compound & symmetry & case & theory & remark & result \\
\hline
CdIn2GeAs4 & I-42m & Ge on In's site & r2SCAN+rVV10 with HSE06 band edges & - & (+/0) defect level above the top of the valence band 0.46 eV; (+/0) defect level below the bottom of the conduction band 0.00 eV \\
TiSiO4 & F-43m & interstitial H & r2SCAN with HSE06 band edges & - & (+/0) defect level above the top of the valence band 4.15 eV; (+/0) defect level below the bottom of the conduction band 1.70 eV; (0/-) defect level above the top of the valence band 4.70 eV; (0/-) defect level below the bottom of the conduction band 1.15 eV \\
L-SbOF & Pnma & interstitial H & HSE06 hybrid DFT & - & (+/-) defect level above the top of the valence band 2.70 eV; (+/-) defect level below the bottom of the conduction band 1.48 eV \\
ordered ZnSnAs0.5P1.5 & C2 & oxygen-for-phosphorus substitution, Wyckoff site 2b, x = 0, y = 0.78, z = 0.5 & HSE06 hybrid DFT & further charges may be stable & (+/-) defect level above the top of the valence band 0.76 eV; (+/-) defect level below the bottom of the conduction band 0.63 eV \\
SrZr(PO4)2 & P-1 & interstitial hydrogen & r2SCAN with HSE06 band edges & - & (+/-) defect level above the top of the valence band 4.35 eV; (+/-) defect level below the bottom of the conduction band 1.75 eV \\
rutile SnO2 & P42/mnm & interstitial copper & HSE06 hybrid DFT & - & (2+/+) defect level above the top of the valence band 2.26 eV; (2+/+) defect level below the bottom of the conduction band 0.58 eV; (+/0) defect level below the bottom of the conduction band 0.03 eV \\
Ba3As14 & P21/c & silicon-for-arsenic substitution, 4e site (0.34, 0.72, 0.72) & HSE06 hybrid DFT & - & (+/-) defect level above the top of the valence band 0.58 eV; (+/-) defect level below the bottom of the conduction band 1.18 eV \\
α-quartz SiO2 & - & carbon-for-silicon substitution paired with a nitrogen-for-oxygen substitution & r2SCAN meta-GGA & - & (0/-) defect level above the top of the valence band 3.03 eV \\
ordered Hf0.5Zr0.5O2 & Pc & strontium-for-hafnium substitution paired with an yttrium-for-zirconium substitution, alloy with ordered site occupancy & r2SCAN meta-GGA & the host may rearrange around Sr_Hf–Y_Zr(0) & (0/-) defect level above the top of the valence band 0.18 eV \\
CaC2 & I4/mmm & interstitial hydrogen & r2SCAN with HSE06 band edges & - & (+/0) defect level above the top of the valence band 2.54 eV; (+/0) defect level below the bottom of the conduction band 0.07 eV \\
Ba2CaAl2P4 & C2/m & missing calcium atom & HSE06 hybrid DFT & further charges may be stable & (2+/0) defect level above the top of the valence band 0.49 eV; (2+/0) defect level below the bottom of the conduction band 0.53 eV; (0/2-) defect level above the top of the valence band 0.70 eV; (0/2-) defect level below the bottom of the conduction band 0.31 eV \\
CdZn3Te4 & P-43m & interstitial Te & r2SCAN+rVV10 with HSE06 band edges & - & (2+/+) defect level above the top of the valence band 0.27 eV; (2+/+) defect level below the bottom of the conduction band 1.77 eV; (+/0) defect level above the top of the valence band 0.41 eV; (+/0) defect level below the bottom of the conduction band 1.63 eV \\
monoclinic HfO2 & - & aluminum-for-hafnium substitution paired with a tin-for-hafnium substitution & r2SCAN meta-GGA & - & (0/-) defect level above the top of the valence band 0.16 eV; (-/3-) defect level above the top of the valence band 3.74 eV \\
ZnMo2O7 & P21 & niobium-for-molybdenum substitution, site at 0.39 0.62 0.34, multiplicity 2, Wyckoff letter a & DD-RSH-CAM & further charges may be stable & (+/0) defect level above the top of the valence band 3.31 eV; (+/0) defect level below the bottom of the conduction band 3.75 eV; (0/-) defect level above the top of the valence band 3.58 eV; (0/-) defect level below the bottom of the conduction band 3.48 eV \\
polar orthorhombic ZrO2 & - & interstitial titanium & HSE06 hybrid DFT & further charges may be stable & (4+/3+) defect level above the top of the valence band 2.69 eV; (4+/3+) defect level below the bottom of the conduction band 2.82 eV; (3+/2+) defect level above the top of the valence band 3.42 eV; (3+/2+) defect level below the bottom of the conduction band 2.09 eV; (2+/+) defect level above the top of the valence band 4.13 eV; (2+/+) defect level below the bottom of the conduction band 1.38 eV \\
diamond cubic Si & Fd-3m & substitutional sulfur paired with substitutional zinc & HSE06 hybrid DFT & - & (+/0) defect level above the top of the valence band 0.04 eV; (+/0) defect level below the bottom of the conduction band 1.10 eV \\
BaMg5As4 & P-3m1 & Cr on Mg's site, site 2d at 1/3 2/3 0.21 & r2SCAN with HSE06 band edges & - & (2+/+) defect level above the top of the valence band 0.19 eV; (2+/+) defect level below the bottom of the conduction band 1.19 eV; (+/0) defect level above the top of the valence band 0.47 eV; (+/0) defect level below the bottom of the conduction band 0.92 eV; (0/-) defect level above the top of the valence band 0.85 eV; (0/-) defect level below the bottom of the conduction band 0.53 eV \\
La2Zr2O7 & C2/m & missing oxygen atom, 2c site (0, 0, 0.5) & HSE06 hybrid DFT & - & (2+/+) defect level above the top of the valence band 3.46 eV; (2+/+) defect level below the bottom of the conduction band 2.18 eV; (+/0) defect level above the top of the valence band 4.15 eV; (+/0) defect level below the bottom of the conduction band 1.49 eV; (0/-) defect level above the top of the valence band 5.28 eV; (0/-) defect level below the bottom of the conduction band 0.36 eV \\
Mg3MoN4 & Pmn21 & Mg on Mo's site & DD-RSH-CAM & - & (3-/4-) defect level above the top of the valence band 4.55 eV; (3-/4-) defect level below the bottom of the conduction band 0.56 eV \\
GaAl2N3 & Cm & magnesium-for-gallium substitution, site at 0.33 0 0.66, multiplicity 2, Wyckoff letter a & r2SCAN with HSE06 band edges & further charges may be stable & (0/-) defect level above the top of the valence band 0.94 eV; (0/-) defect level below the bottom of the conduction band 3.74 eV \\
ZrP2O7 & Pnnm & fluorine-for-oxygen substitution, Wyck. 8h, x/a = 0.2, y/b = 0.93, z/c = 0.27 & HSE06 hybrid DFT & The perfect crystal gains by a distortion that a defect or a carrier set off in another calculation, so it is probably unstable at 0 K, and these numbers are for the undistorted form & (+/-) defect level above the top of the valence band 4.09 eV; (+/-) defect level below the bottom of the conduction band 1.98 eV \\
Y2ScN3 & P-3m1 & scandium self-interstitial & r2SCAN with HSE06 band edges & further charges may be stable & (3+/2+) defect level above the top of the valence band 0.98 eV; (3+/2+) defect level below the bottom of the conduction band 0.01 eV; (2+/+) defect level above the top of the valence band 0.99 eV; (2+/+) defect level below the bottom of the conduction band 0.00 eV; (+/0) defect level above the top of the valence band 0.99 eV; (+/0) defect level below the bottom of the conduction band 0.00 eV \\
Ac3Si2S8I & C2/c & missing iodine atom & DD-RSH-CAM & - & (+/-) defect level above the top of the valence band 3.48 eV; (+/-) defect level below the bottom of the conduction band 1.13 eV \\
wurtzite AlN & P63mc & hafnium-for-aluminum substitution paired with the nitrogen self-interstitial & r2SCAN meta-GGA & - & (2+/+) defect level above the top of the valence band 0.24 eV; (+/0) defect level above the top of the valence band 1.30 eV; (0/2-) defect level above the top of the valence band 3.75 eV \\